Simulation summary

HSE06+D3 predicts that GaBe2CuTe4 (I-42m, No. 121) has a bulk modulus in HSE06 of 64 GPa, a shear modulus in HSE06 of 36 GPa, a Young's modulus in HSE06 of 90 GPa, a mean sound speed of 2.757 km/s and a shear modulus of the softest plane and direction of 24.2 GPa.
hybrid DFT (HSE06) predicts that Th2ScP2ON (R3m) has a bulk modulus in HSE06 of 130 GPa, a shear modulus in HSE06 of 76 GPa and a Young's modulus in HSE06 of 191 GPa.
hybrid DFT (HSE06) gives LaLiO2 (P2_1/c, No. 14) a bulk modulus in HSE06 of 107.5 GPa, a shear modulus in HSE06 of 53 GPa and a Young's modulus in HSE06 of 136 GPa.
hybrid DFT (HSE06) gives full-Heusler AlMnCo2 (remark: relaxed again to a volume 18% larger than its try's) a bulk modulus in HSE06 of 89 GPa.